Calculated properties

* Ge5Te6 [R-3m]: r2SCAN+rVV10 vibrational contribution to the entropy at 50 K 84 J/(mol K), vibrational contribution to the entropy at 100 K 213 J/(mol K), vibrational contribution to the entropy at 200 K 385 J/(mol K), vibrational contribution to the entropy at 298 K 491 J/(mol K), vibrational contribution to the entropy at 600 K 680 J/(mol K), vibrational contribution to the entropy at 1000 K 820 J/(mol K)
* CrGaS3 [C2/c]: r2SCAN vibrational contribution to the entropy at 50 K 8.5 J/(mol K), vibrational contribution to the entropy at 100 K 34.0 J/(mol K), vibrational contribution to the entropy at 200 K 87.0 J/(mol K), vibrational contribution to the entropy at 298 K 128.0 J/(mol K), vibrational contribution to the entropy at 600 K 209.0 J/(mol K), vibrational contribution to the entropy at 1000 K 271.5 J/(mol K)
* barium vanadium trisulfide (BaVS3) [Cc]: r2SCAN vibrational contribution to the entropy at 50 K 22.5 J/(mol K), vibrational contribution to the entropy at 100 K 59.5 J/(mol K), vibrational contribution to the entropy at 200 K 119.5 J/(mol K), vibrational contribution to the entropy at 298 K 162.5 J/(mol K), vibrational contribution to the entropy at 600 K 245.0 J/(mol K), vibrational contribution to the entropy at 1000 K 308.0 J/(mol K)
* MgTeO4 [Cmmm]: r2SCAN vibrational contribution to the entropy at 50 K 3.6 J/(mol K), vibrational contribution to the entropy at 100 K 17.4 J/(mol K), vibrational contribution to the entropy at 200 K 55.8 J/(mol K), vibrational contribution to the entropy at 298 K 93.0 J/(mol K), vibrational contribution to the entropy at 600 K 178.8 J/(mol K), vibrational contribution to the entropy at 1000 K 250.8 J/(mol K)
* Au3In [Pmmn]: r2SCAN vibrational contribution to the entropy at 50 K 55.2 J/(mol K), vibrational contribution to the entropy at 100 K 110.4 J/(mol K), vibrational contribution to the entropy at 200 K 175.6 J/(mol K), vibrational contribution to the entropy at 298 K 214.4 J/(mol K), vibrational contribution to the entropy at 600 K 284.0 J/(mol K), vibrational contribution to the entropy at 1000 K 334.8 J/(mol K)
* Bi2FeCrO6 [R3]: r2SCAN+U vibrational contribution to the entropy at 50 K 22 J/(mol K), vibrational contribution to the entropy at 100 K 65 J/(mol K), vibrational contribution to the entropy at 200 K 153 J/(mol K), vibrational contribution to the entropy at 298 K 227 J/(mol K), vibrational contribution to the entropy at 600 K 382 J/(mol K), vibrational contribution to the entropy at 1000 K 505 J/(mol K)
* C2H5Li2NO6S [Pna21]: r2SCAN+rVV10 vibrational contribution to the entropy at 50 K 20 J/(mol K), vibrational contribution to the entropy at 100 K 63 J/(mol K), vibrational contribution to the entropy at 200 K 143 J/(mol K), vibrational contribution to the entropy at 298 K 214 J/(mol K), vibrational contribution to the entropy at 600 K 388 J/(mol K), vibrational contribution to the entropy at 1000 K 554 J/(mol K)
* hexalithium uranate (Li6UO6) [R-3m]: r2SCAN vibrational contribution to the entropy at 50 K 9 J/(mol K), vibrational contribution to the entropy at 100 K 36 J/(mol K), vibrational contribution to the entropy at 200 K 120 J/(mol K), vibrational contribution to the entropy at 298 K 202 J/(mol K), vibrational contribution to the entropy at 600 K 393 J/(mol K), vibrational contribution to the entropy at 1000 K 549 J/(mol K)
* CaP2S6 [C2/c]: r2SCAN vibrational contribution to the entropy at 50 K 29.7 J/(mol K), vibrational contribution to the entropy at 100 K 82.8 J/(mol K), vibrational contribution to the entropy at 200 K 177.3 J/(mol K), vibrational contribution to the entropy at 298 K 249.3 J/(mol K), vibrational contribution to the entropy at 600 K 392.4 J/(mol K), vibrational contribution to the entropy at 1000 K 504.0 J/(mol K)
* CaRhIn [Pnma]: r2SCAN vibrational contribution to the entropy at 50 K 15.0 J/(mol K), vibrational contribution to the entropy at 100 K 45.0 J/(mol K), vibrational contribution to the entropy at 200 K 89.1 J/(mol K), vibrational contribution to the entropy at 298 K 117.6 J/(mol K), vibrational contribution to the entropy at 600 K 168.9 J/(mol K), vibrational contribution to the entropy at 1000 K 206.7 J/(mol K)
* Sc5RbTe8 [C2/m]: r2SCAN+rVV10 vibrational contribution to the entropy at 50 K 98 J/(mol K), vibrational contribution to the entropy at 100 K 244 J/(mol K), vibrational contribution to the entropy at 200 K 448 J/(mol K), vibrational contribution to the entropy at 298 K 580 J/(mol K), vibrational contribution to the entropy at 600 K 819 J/(mol K), vibrational contribution to the entropy at 1000 K 995 J/(mol K)
* MnY4OSe6 [P63mc]: r2SCAN vibrational contribution to the entropy at 50 K 56 J/(mol K), vibrational contribution to the entropy at 100 K 163 J/(mol K), vibrational contribution to the entropy at 200 K 329 J/(mol K), vibrational contribution to the entropy at 298 K 438 J/(mol K), vibrational contribution to the entropy at 600 K 641 J/(mol K), vibrational contribution to the entropy at 1000 K 792 J/(mol K)